{"compound": "C16H14CdN2O6", "space_group": "C2/c", "method": "r²SCAN+rVV10", "elastic constant (C46) [GPa]": 1.3}
{"compound": "perovskite calcium manganese oxide", "space_group": "Pnma", "system": "(121)-oriented surface", "method": "r²SCAN+U+rVV10", "surface ionization energy [eV]": 6.57}
{"compound": "orthorhombic Ti3CoC", "space_group": "Cmcm", "method": "r²SCAN + spin-orbit coupling", "orbital moments (spins along c, Co) [μB]": 0.033}
{"compound": "trigonal BaRu(AsO4)2", "space_group": "P-3", "method": "r²SCAN", "rms displacement at 298 K (Ba, c) [Å]": 0.114, "rms displacement at 298 K (Ba, perpendicular to c) [Å]": 0.119, "rms displacement at 298 K (Ru, c) [Å]": 0.084, "rms displacement at 298 K (As, c) [Å]": 0.093, "rms displacement at 298 K (As, perpendicular to c) [Å]": 0.081}